Computed values

| Formula | Symmetry | Case | Method | Remark | Result |
|---|---|---|---|---|---|
| CsCaPO4 | P21/m | - | HSE06 | - | theoretical electronic band gap 6.7 eV |
| Mg2InTaO6 | R3, no. 146 | - | r²SCAN shifted to the HSE06 gap | - | long-wavelength refractive index 1.94; ε_∞ 3.75; index of refraction n for 589 nm light 1.97; optical birefringence (λ → ∞) 0.038; birefringence (λ = 589 nm) 0.040; Abbe number (ν_d) 39 |
| ZnGa2Se4(100) with a VIr3(100) overlayer | - | - | r²SCAN+rVV10 with HSE06 band edges | this method failed a lab check: a barrier's change between two metals on one substrate | Φ_Bn 1.27 eV; Φ_Bp 1.16 eV |
| Na3VO3S | R3c, no. 161 | n-type conduction | r²SCAN with spin–orbit coupling | The electrons are so heavy that they may hop rather than move in bands, which the calculation assumes | Seebeck coefficient (1e+18 cm⁻³ doping, 600 K) -834 μV K⁻¹; Seebeck coefficient (1e+19 cm⁻³ doping, 600 K) -635 μV K⁻¹; Seebeck coefficient (1e+20 cm⁻³ doping, 600 K) -437 μV K⁻¹; Seebeck coefficient (1e+21 cm⁻³ doping, 600 K) -239 μV K⁻¹ |
| Ge5SeS4 | C2/m, no. 12 | - | r²SCAN with spin–orbit coupling | The undoped crystal's own electrons and holes change the coefficient by 10 μV/K or more up to 10¹⁸ per cm³ at 300 K, up to 10¹⁹ at 600 K and up to 10¹⁹ at 900 K, and the second set's often at heavier doping and lower temperature too. Those values hang on the gap, and on giving electrons and holes the same relaxation time. r2SCAN usually makes a gap too narrow. HSE06 gives these bands a gap of 0.14 eV | Seebeck coefficient S of the undoped material at room temperature along the principal axis of lowest conductivity 49 μV K⁻¹; Seebeck coefficient S of the undoped material at 600 K along the principal axis of lowest conductivity 43 μV K⁻¹; Seebeck coefficient S of the undoped material at 900 K along the principal axis of lowest conductivity 37 μV K⁻¹ |
| Li2Ti6O13 (lithium hexatitanate) | C2/m, no. 12 | chlorine at the oxygen position (Cl_O), site 4i at 0.16 0 0.9, in the growth that favours it most | r²SCAN with HSE06 band edges | further charges may be stable | energy of formation for net charge +1 with the electron chemical potential at the VBM -1.97 eV; energy of formation for net charge 0 with the electron chemical potential at the VBM 1.91 eV; energy of formation for net charge -1 with the electron chemical potential at the VBM 7.33 eV |
| NiPdSb6 | C2/m, no. 12 | Mössbauer hyperfine parameters of 121Sb | r²SCAN+rVV10 | - | average Mössbauer isomer shift (IS) referenced to InSb -1.56 mm/s |
| Ba(SCN)Cl | P21/m, no. 11 | - | r2SCAN | - | average frequency weighted by the Ba partial VDOS 83 1/cm; average frequency weighted by the C partial VDOS 750 1/cm; average frequency weighted by the N partial VDOS 538 1/cm; average frequency weighted by the S partial VDOS 231 1/cm; average frequency weighted by the Cl partial VDOS 139 1/cm |